| Formula | Space group | System | Theory | Remark | Result |
|---|---|---|---|---|---|
| As2 Ba1 Mn1 O8 | No. 12 | - | r2SCAN+U | - | energy above hull 3 meV/atom; density 4.65 g/cm³ |
| Sr4Cu2Al3 | C2/m | - | r²SCAN | - | energy of formation -0.16 eV/atom |
| Ba2PoMnO6 | Fm-3m | (110) surface, 11.6 Å film | r²SCAN | not the ground state | net moment 0.30 μB/atom |
| OsTe2Cl12 | P-1 | - | HSE06 | - | computed band gap 1.37 eV |
| C15H15FN2O3 | P-1 | - | r2SCAN+rVV10 | - | electron density of states mass 6.8 m_e; effective density of conduction states at 300 K 4.4e+20 per cm³; distance to the next conduction band 0.13 eV; hole mass 8.6 m_e; hole density of states mass 7.3 m_e; effective density of valence states at 300 K 5e+20 per cm³ |
| Tl2CaFeCl6 | P21/c | - | r2SCAN+U+rVV10 | - | mean Bader basin volume (Tl) 30.7 Å³; mean Bader basin volume (Ca) 12.7 Å³; mean Bader basin volume (Fe) 10.8 Å³; mean Bader basin volume (Cl) 29.4 Å³ |
| Al3 Co1 Ni2 | No. 123 | - | MS-PBEl | - | energy of formation -0.67 eV/atom |
| rhombohedral BaTiO$_{3}$ | - | - | r²SCAN | - | Frohlich coupling (hole) 3.2; Frohlich coupling (electron) 2.7 |
| Rb3Ag2SnCl9 | P-3m1 | - | r2SCAN+rVV10 | - | field gradient Vzz (Ag) 1.93 ×10²¹ V/m²; field gradient's asymmetry (Ag) 0.00; field gradient Vzz (Sn) 0.32 ×10²¹ V/m²; field gradient's asymmetry (Sn) 0.00 |
| K1 Po2 Sb1 | No. 15 | - | r2SCAN+rVV10 shifted to the HSE06 gap | - | refractive index at 589 nm (along b) 3.20; refractive index at 589 nm (at 7° from a) 3.81; refractive index at 589 nm (nearly perpendicular to the ab plane) 5.68 |
| Fe1 Mn1 Pd1 | No. 107 | - | EV93 | not the ground state | density of states within about 0.2 eV of the Fermi level 0.607 states/eV per atom; mean Fermi velocity 3.282 10⁵ m/s; spin polarisation near the Fermi level -51.37 %; largest spin moment on one atom 3.540 μB |
| N8 Sc3 Ti5 | No. 166 | - | r²SCAN | - | vibrational free energy (50 K) 73 meV/atom; vibrational free energy (100 K) 73 meV/atom; vibrational free energy (200 K) 68 meV/atom; vibrational free energy (298 K) 56 meV/atom; vibrational free energy (600 K) -15 meV/atom; vibrational free energy (1000 K) -164 meV/atom |